* hexagonal NaCaBi (P-62m, hexagonal): r2SCAN+rVV10 atomic volume 30.0 A^3/atom